Q: What does r²SCAN give for Ca2Cu5Al5 [Pmmm]?
A: The volume of the unit cell (Z = 1) is 197.8 Å³.

Task: estimate the MACE-MPA-0 (machine-learned potential) result for rock-salt YN [Fm-3m].
Answer: volume of the unit cell 118.8 Å³ and number of atoms in the cell 8

Q: What does LDA give for BeS [P-3m1, No. 164]?
A: The volume of the unit cell (4 atoms) is 60.14 Å³.

Q: What does PBEsol give for Mo2Re [Fmmm, No. 69]?
A: The volume of the unit cell is 180.6 Å³ and the number of formula units Z is 4.

Task: estimate the MACE-MPA-0 (machine-learned potential) result for Pb4Hg2SnTe7 [R3m, No. 160].
Answer: volume of the unit cell (hexagonal axes, Z = 3) 1393 Å³ and volume per atom 33.16 Å³

Task: estimate the PBEsol result for Zr2TiGa2 [P4/mbm, No. 127].
Answer: volume of the unit cell 183.9 Å³ and number of atoms in the cell 10

Task: estimate the r²SCAN result for AuTl2Sn3 [Cm, No. 8].
Answer: volume of the unit cell (12 atoms) 336.2 Å³

Task: estimate the r²SCAN result for YAu5As [P4/mmm, No. 123].
Answer: volume of the unit cell 141.3 Å³, number of formula units Z 1 and volume per atom 20.18 Å³

Q: What does r2SCAN+rVV10 give for Tl2ZnBr4 [P21/m, No. 11]?
A: The volume of the unit cell (14 atoms) is 443.1 Å³ and the volume per atom is 31.65 Å³.

Task: estimate the r2SCAN+rVV10 result for Sr2PH [Fm-3m, No. 225].
Answer: volume of the unit cell (16 atoms) 366.9 Å³

Task: estimate the LDA result for Sn2P2Te5 [P-3m1].
Answer: volume of the unit cell (Z = 1) 238.8 Å³

Task: estimate the r²SCAN result for Ni4Cu2Be3Si3 [P63/mmc].
Answer: volume of the unit cell 257.8 Å³, number of atoms in the cell 24 and volume per atom 10.74 Å³

Task: estimate the PET-OMAD-S (machine-learned potential) result for TaTiSi2 [Cmmm].
Answer: volume of the unit cell (Z = 2) 119.8 Å³ and volume per atom 14.98 Å³

Task: estimate the TM result for ZrGa12 [Fm-3m].
Answer: volume of the unit cell 1125 Å³ and number of formula units Z 4

Task: estimate the MS2 result for W4Ta7Mo5 [P-43m, No. 215].
Answer: volume of the unit cell (Z = 1) 260.7 Å³ and volume per atom 16.29 Å³

Q: What does HSE06 give for PbBi16O19(SO3)7 [P1]?
A: The volume of the unit cell (Z = 1) is 989.4 Å³.

Task: estimate the PBE result for LaAl4 [I4/mmm, No. 139].
Answer: volume of the unit cell 213.0 Å³, number of formula units Z 2 and volume per atom 21.30 Å³

Q: What does HSE06+D3 give for BiInSb2Se6 [Cm, No. 8]?
A: The volume of the unit cell (Z = 2) is 549.0 Å³ and the volume per atom is 27.45 Å³.

Q: What does mBEEF give for YGaB2O6 [R-3, No. 148]?
A: The volume of the unit cell (hexagonal axes, Z = 3) is 306.9 Å³.

Task: estimate the PET-OMAD-S (machine-learned potential) result for gamma-Ge3N4.
Answer: volume of the unit cell 556.7 Å³ and number of formula units Z 8

Task: estimate the PBE result for CdZn2Se3 [P3m1, No. 156].
Answer: volume of the unit cell 152.9 Å³ and number of atoms in the cell 6

Q: What does r2SCAN+U give for Ca2CrSbO6 [P21/c]?
A: The volume of the unit cell (20 atoms) is 229.4 Å³.

Q: What does r2SCAN+rVV10 give for GaSnTaS5 [P21/c, No. 14]?
A: The volume of the unit cell (Z = 4) is 718.7 Å³.

Task: estimate the SevenNet-l3i5 (machine-learned potential) result for Mg4SnPbO8 [F-43m].
Answer: volume of the unit cell (Z = 4) 674.5 Å³

Task: estimate the HISS result for Sc2RuIr [Cmmm].
Answer: volume of the unit cell (Z = 2) 129.8 Å³

Q: What does r2SCAN+rVV10 give for KMn2Cr3Te8 [C2/m, No. 12]?
A: The volume of the unit cell is 757.7 Å³ and the number of formula units Z is 2.

Q: What does r2SCAN+U give for Li2OsVO6 [R3]?
A: The volume of the unit cell (hexagonal axes) is 285.0 Å³ and the number of atoms in the cell is 30.

Q: What does HSE06 give for Mn2AlGa [P4/mmm, No. 123] (remark: doubtful)?
A: The volume of the unit cell is 63.77 Å³ and the number of formula units Z is 1.

Q: What does r²SCAN give for BaLa3Ir [C2/m, No. 12]?
A: The volume of the unit cell is 811.8 Å³ and the number of formula units Z is 4.

Q: What does HSE06 give for 1T-PdSe2 [P-3m1, No. 164]?
A: The volume of the unit cell (3 atoms) is 61.11 Å³.

Task: estimate the PBE result for Pt13Sn3 [Im-3m, No. 229].
Answer: volume of the unit cell 526.7 Å³ and number of formula units Z 2

Task: estimate the r²SCAN result for Y2Mn2Ga [Cmmm, No. 65].
Answer: volume of the unit cell (Z = 2) 195.7 Å³